the study of a defect (r2SCAN+rVV10, against HSE06's band edges) gives interstitial Cd in ZrSnO3 (space group R-3) a defect formation enthalpy at mid-gap EF under the growth conditions most favourable to the defect of 0.95 eV and a formation energy of the interstitial with the Fermi level at midgap, referenced to the pure element of 0.95 eV. the study of a defect (r2SCAN, against HSE06's band edges) predicts that an interstitial Cu atom in Sc4Hf3O12 (space group P-1) has a defect formation enthalpy at mid-gap EF under the growth conditions most favourable to the defect of 2.73 eV and an E_f(Cu_i) at EF = E_VBM + Eg/2 with μ_Cu at its elemental value of 2.73 eV. the study of a defect (r2SCAN, against HSE06's band edges) gives a Mg dopant on an Al site in Al2CS (space group I-42d) a defect formation enthalpy at mid-gap EF under the growth conditions most favourable to the defect of 2.55 eV.